[GGA-PBEsol] AgInSe2 (AISe) (space group R-3m): cell volume (hexagonal axes, 12 atoms) = 260.2 Å³
[GGA-PBEsol] RbLaTiO4 (space group I4mm): cell volume (Z = 2) = 227.0 Å³
[r²SCAN+rVV10] NaIrS2 (space group P-3m1): cell volume = 70.84 Å³, number of formula units Z = 1
[r²SCAN+D3(BJ)] Y3Hg2Ga (space group P4/mmm): unit cell volume (Z = 1) = 144.7 Å³
[PET-MAD-S 1.6 (machine-learned potential)] zirconium palladium phosphide Zr2PdP3 (space group P-4m2): unit cell volume = 104.8 Å³, number of atoms in the cell = 6, volume per atom = 17.47 Å³
[r²SCAN] lanthanum thorium arsenide La3ThAs4 (space group Cmmm): cell volume = 463.7 Å³, number of atoms in the cell = 16
[WC] potassium yttrium oxide KYO2 (space group R-3m): unit cell volume (hexagonal axes, Z = 3) = 189.3 Å³
[PBE+D3(BJ)] HfSe2 (hafnium(IV) selenide) (space group P6_3/mmc): volume of the unit cell = 145.0 Å³, number of formula units Z = 2
[GGA-PBE] intermetallic AuFe (space group R-3m): conventional cell volume (hexagonal axes) = 91.78 Å³, number of atoms in the cell = 6
[r²SCAN] PbO (space group Ibam): volume of the unit cell (32 atoms) = 658.9 Å³
[LDA] ScF3 (scandium(III) fluoride) (space group Fm-3m): volume of the unit cell = 138.8 Å³, number of formula units Z = 4
[LAK] indium tin antimonide InSnSb2 (space group R-3m): unit-cell volume (hexagonal axes, 12 atoms) = 369.6 Å³, volume per atom = 30.80 Å³
[r²SCAN] intermetallic Ba3Al2Sn3 (space group Cmcm): conventional cell volume (Z = 4) = 1061 Å³
[r²SCAN+rVV10] Ba2CeMnS5 (space group Cmc21): unit cell volume (Z = 4) = 946.8 Å³
[r²SCAN+rVV10] intermetallic Ta5W2 (space group C2/m): volume of the unit cell (14 atoms) = 240.9 Å³
[r²SCAN+D3(BJ)] ZrSnPt3Se10 (space group P3m1): volume of the conventional unit cell = 342.2 Å³, number of formula units Z = 1
[RPBE] BaPtSi3 (space group I4mm): cell volume (Z = 2) = 204.8 Å³
[LDA] KCdI2Br (space group P4/mmm): cell volume V (Z = 1) = 182.7 Å³
[HSE06+D3] C22H12S4 (space group P-1): unit-cell volume = 852.8 Å³, number of formula units Z = 2
[r²SCAN] Pr10Si6O20(CN2)N4 (space group P1): unit cell volume = 592.1 Å³, number of atoms in the cell = 43
[r²SCAN] Al3O4 (space group P21/c): unit-cell volume = 282.8 Å³, number of atoms in the cell = 28, volume per atom = 10.10 Å³
[r²SCAN+rVV10] TlGaTe2 (thallium gallium ditelluride) (space group C2/c): volume of the conventional unit cell (64 atoms) = 2119 Å³
[GGA-PBEsol] calcium gold germanide Ca3Au4Ge2 (space group C2/m): volume of the conventional unit cell = 381.4 Å³, number of formula units Z = 2, volume per atom = 21.19 Å³
[HSE06] ZrNbW (space group Imma): volume of the unit cell (12 atoms) = 229.4 Å³, volume per atom = 19.11 Å³